According to r2SCAN, Al3Ba3In8 in C2/m has an E_above_hull of 88 meV/atom, a crystal binding energy relative to isolated atoms of 2.96 eV per atom, a DOS at the Fermi level of 0.41 per eV per atom, a γ_bare of 13.6 mJ/(mol K²) and a D_calc of 5.93 g/cm3.

According to r2SCAN, NiPd12Au6 in R-3 has an E_above_hull of 20 meV/atom, a crystal binding energy relative to isolated atoms of 3.97 eV per atom, a DOS at the Fermi level of 0.73 per eV per atom, a γ_bare of 32.7 mJ/(mol K²), a D_calc of 14.11 g/cm3 and a ΔE_f with SOC of -0.063 eV per atom.